Simulation summary

We ran r2SCAN+rVV10 on NiFe2Te2 (space group Ibam) and found that its states at Fermi level with spin-orbit coupling is 0.08 per eV per atom.

When CuBiO2 (space group P2_1/m) (-1.5% isotropic strain within the (001) plane) is calculated with PBEsol, the calculated band gap is 0.72 eV.

When perovskite HoGaO3 is calculated with r2SCAN, the vibrational free energy (50 K) is 63 meV/atom, the vibrational free energy (100 K) is 62 meV/atom, the vibrational free energy (200 K) is 53 meV/atom, the vibrational free energy (298 K) is 36 meV/atom, the vibrational free energy (600 K) is -52 meV/atom and the vibrational free energy (1000 K) is -224 meV/atom.

When Cs2MoOS3 (space group Pnma) is calculated with r2SCAN+rVV10, the field gradient Vzz (Mo) is -2.20 ×10²¹ V/m², the field gradient's asymmetry (Mo) is 0.36, the quadrupole coupling size (Mo) is 1.17 MHz, the highest NQR line (Mo) is 0.342 MHz, the field gradient Vzz (O) is -0.147 ×10²¹ V/m² and the field gradient's asymmetry (O) is 0.40.

When Ga5AlN6 (space group Cmmm) is calculated with HSE06, the calculated smallest direct gap is 2.824 eV, the shear modulus (Hill average) is 173.7 GPa, the Young's modulus (Hill average) is 425.0 GPa, the Poisson's ratio (Hill average) is 0.223, the longitudinal speed of sound in a polycrystal is 8.373 km/s and the transverse speed of sound in a polycrystal is 4.998 km/s.

We ran r2SCAN+rVV10 on C4H10Cl3N2O2U (space group P-1) and found that its electron mass (along [111]) is 22 m_e.

We ran r2SCAN+rVV10 on C10H28Cl4P4Si (space group P-1) and found that its distance to the next valence band is 0.06 eV.

When La6Ir2O (space group P21/c) is calculated with r2SCAN+rVV10, the net moment is 0.00 μB per atom.

When V3Cr2Al (space group P4/mmm) is calculated with r2SCAN, the net moment is 0.00 μB per atom.

When LaHfNbO6 (space group P-31c) is calculated with vdW-DF3-opt1, the volume is 14.2 Å³ per atom.

We ran HSE06 on Si substituting for O (site 1 of 3) in Ta2O5 (space group Cmmm) (1 in 20) and found that its calculated widest gap near the Fermi level is 2.213 eV and its calculated gap between filled and empty levels is 0.000 eV. Experimentally, undoped Ta2O5 (phase not stated) has a band gap of 4.2 eV (300 K).

We ran r2SCAN on RbCuF4 (space group P2_1/c) and found that its electrons per atom (filled shells, Rb 4p) is 6.0, its band centre from the valence band top (filled shells, Rb 4p) is -8.08 eV, its electrons per atom (filled shells, Cu 3d) is 8.8, its band centre from the valence band top (filled shells, Cu 3d) is -2.61 eV, its electrons per atom (filled shells, F 2p) is 5.6 and its band centre from the valence band top (filled shells, F 2p) is -2.77 eV.